DFT results

Within derived from diffusion Monte Carlo on cohesion (with LDA's fixed nodes) and from the RPA on formation and cohesion (on r2SCAN's orbitals), AlAsO4 (I-4) is found to have a RPA underestimate of E_coh of 0.27 eV per atom.